First-principles data

Ag2BiGaSe4 (I-4) / vdW-DF3-opt2 / calculated smallest direct gap: 1.415 eV
Er₄Ba₃O₉ (R32, No. 155) / r2SCAN meta-GGA / modulus of rigidity (G): 55.7 GPa / tensile modulus: 144 GPa / Poisson ratio: 0.29 / density ρ: 7.68 g/cm3 / bulk modulus B: 117 GPa / elastic anisotropy index Aᵁ: 0.35